Simulation summary

| formula | space group | method | remark | magnetic moment per formula unit [μB] |
|---|---|---|---|---|
| FeIr3 | Pm-3m, #221 | r2SCAN+SOC | other calculations of this phase find no net moment | 3.74 |
| Eu2SiN3 | Cmce, #64 | r2SCAN meta-GGA | - | 13.00 |
| KMnH2F6 | P-1, #2 | r2SCAN+rVV10 | the magnetic order is undecided | 4.0 |
| K2UNpS4 | P2/m | r2SCAN+rVV10 | - | 0.00 |
| CsV3O8 | P2_1/m, #11 | r2SCAN meta-GGA | - | 0.01 |
| SrCuIn5 | I4/mmm, #139 | r2SCAN meta-GGA | - | 0.00 |
| CsCd4SnSb2 | P4/mmm, #123 | DFT (PBEsol) | - | 0.00 |
| Rb2PdNi3O6 | C2/m, #12 | r2SCAN meta-GGA | - | 0.00 |
| perovskite NdNiO3 | Pnma, #62 | r2SCAN meta-GGA | 4f moments left out | 1.0 |
| PtSnSb | P2/m, #10 | r2SCAN meta-GGA | - | 0.00 |
| Ba4CrW2O12 | R-3m, #166 | r2SCAN meta-GGA | another spin order may be lower | 1.99 |
| ScNi2Si2 | I4/mmm | DFT (PBE) | - | 0.00 |
| Fe2CuAl3 | P4/mmm, #123 | r2SCAN meta-GGA | - | 0.00 |
| Sr3CrFeO6 | R-3c, #167 | r2SCAN meta-GGA | another spin order may be lower | 2.00 |
| Ag2HfF7 | C2/c | r2SCAN meta-GGA | - | 1.0 |
| Eu2GdTaO6 | P2_1/c, #14 | DFT (PBE) | - | 7.0 |
| AlSiPN4 | R-3, #148 | r2SCAN meta-GGA | - | 0.00 |
| HfVZn2 | R3m, #160 | r2SCAN meta-GGA | - | 0.00 |
| Cs2Ge4O9 | P2_12_12_1, #19 | r2SCAN0 | - | 0.00 |
| LiO3 | Imm2 | r2SCAN meta-GGA | - | 0.00 |
| Rb2CrP2 | C2/m, #12 | r2SCAN+rVV10 | - | 0.00 |
| MgMnBi2S4Cl2 | C2/m, #12 | N12-SX | not the ground state | 5.0 |
| NbCu4 | I4/m, #87 | r2SCAN meta-GGA | - | 0.00 |
| ZrCo4Cu | F-43m | DFT-LDA | - | 3.62 |
| Hg4[B3O5(OH)]2·H2O | P1, #1 | r2SCAN meta-GGA | - | 0.00 |
| TiMnCo | Imma, #74 | DFT (PBEsol) | - | 0.67 |
| CdMn4P4S | I4/mmm, #139 | PW91 | another spin order may be lower | 12.18 |
| CoNi2RhAl4 | Imma | DFT (PBEsol) | another spin order may be lower | 0.50 |
| In4Ga3O9(AsO4) | R-3, #148 | r2SCAN+rVV10 | - | 0.00 |
| YbGa5 | I4/mmm, #139 | r2SCAN+rVV10 | - | 0.00 |
| Mn7Pd9 | I4/mmm, #139 | DFT (PBEsol) | - | 4.08 |
| Pu2Co | P-62m, #189 | SOGGA | another spin order may be lower | 10.24 |